Computed values

Formula  Space group  System  observed  Theory  Remark  Result
roaldite (tetrairon nitride)  -  -  -  DFT (r2SCAN)  -  Fermi-level DOS projected onto Fe 3d orbitals (per eV per Fe atom) 0.52; Fermi-level DOS projected onto N 2p orbitals (per eV per N atom) 0.092
Y₂MgSn₂  Immm, #71  -  -  DFT (r2SCAN)  -  density of states at the Fermi level with spin-orbit coupling 0.53 per eV per atom
Tl₄CeS₄  C2/m, #12  -  -  r²SCAN+rVV10  -  electron effective mass along the b axis 15 m_0
normal spinel zinc ferrite  -  neutral iron vacancy defect, Fe-rich  -  r²SCAN+U  -  energy of formation 6.7 eV
lead zirconate  Amm2, #38  Pb 4f7/2 core electrons  -  hybrid DFT (HSE06)  -  binding energy below the valence band edge 135.04 eV
Ti5Al2Sb  I4/mcm  -  -  DFT (r2SCAN)  -  EFG V_zz (Al) -0.88 ×10²¹ V/m²; Al quadrupolar asymmetry parameter η_Q 0.09; Al quadrupolar coupling constant C_Q (absolute value) 3.13 MHz; highest NQR transition frequency for Al 0.938 MHz; EFG V_zz (Sb) 1.98 ×10²¹ V/m²; Sb quadrupolar asymmetry parameter η_Q 0.16
L12 FePd₃  -  -  a = 3.854 Å (AuCu3 type, 298 K, ordered, long-time annealed, before hydrogen uptake, X-ray powder diffraction)  PBE0  -  lattice constant a 3.870 angstrom
Ti2CuAl2  I4mm  -  -  GAM  -  formation energy from the elements -0.3 eV per atom
RbK₂PuBr₆  P2₁/c, #14  -  -  r²SCAN+rVV10  -  formation energy from the elements -2.0 eV per atom
Cs₂EuSnCl₆  Fm-3m, #225  -  -  r²SCAN+rVV10  -  highest NQR transition frequency for Cl 4.87 MHz
BaMg₃Ga  P2₁/m, #11  -  -  DFT (r2SCAN)  -  lightness (L*) 84; CIELAB a* 0.00; CIELAB b* -3; CIELAB chroma 3
Ba₃CaIrO₆  R-3c, #167  -  -  DFT (r2SCAN)  -  Ba 5p PDOS per atom integrated over occupied states 5.8; barycentre of the filled part of the Ba 5p band referenced to the valence band edge E_v -12.18 eV; Ir 5d PDOS per atom integrated over occupied states 6.7; barycentre of the filled part of the Ir 5d band referenced to the valence band edge E_v -3.42 eV; O 2p PDOS per atom integrated over occupied states 5.1; barycentre of the filled part of the O 2p band referenced to the valence band edge E_v -3.17 eV
glassy Hf₀.₃₇La₀.₃₁Al₀.₂₅Si₀.₀₇O₁.₇₂  -  -  -  r²SCAN+rVV10  a learned potential made the glass  Cahill-Pohl lower limit to the thermal conductivity at 300 K 0.88 W/m·K; κ_min (Cahill-Pohl, high-T limit) 0.98 W/m·K; longitudinal sound velocity 4.92 km/s; shear wave speed 2.54 km/s
Y₁₂Pd₆Al(110)  Im-3, #204  -  -  DFT (r2SCAN)  -  surface energy γ 1.1 J m-2
chalcopyrite ZnGeP2  I-42d  -  -  DFT (r2SCAN)  -  constant-volume temperature coefficient of the bandgap at 300 K -0.32 meV/K; explicit (electron-phonon) part of the zero-point shift of E_g -68 meV; fixed-lattice el-ph ΔE_g(300 K) including ZPR -129 meV
CeAuAl  Pnma, #62  -  -  DFT (r2SCAN)  -  density of states at the Fermi level with spin-orbit coupling 0.98 per eV per atom